PbSrGeO4 (space group No. 19)
functional: r²SCAN with independent particles and HSE06's gap
Abbe number: 26.9
spread of the onset of absorption between polarisations: 0.00 eV
electronic permittivity by independent particles: 3.84
limiting solar efficiency of a film 500 nm thick: 0.0 %
absorption coefficient at 589 nm: 0.00 per μm